DFT results

formula  space group  theory  result
Fe₂ZrSiC  Cmcm, No. 63  r²SCAN  Zr-site V_zz 5.37 ×10²¹ V/m²; η_Q(Zr) 0.16; magnitude of the Zr quadrupole coupling constant 22.9 MHz; maximum zirconium nuclear quadrupole resonance (NQR) frequency 6.83 MHz; Fe-site V_zz 2.39 ×10²¹ V/m²; η_Q(Fe) 0.73
Ir₂BaB₂  Fddd, No. 70  r²SCAN  electron-phonon interaction constant lambda 0.266; mean free path of electrons at 300 K 8.547 nm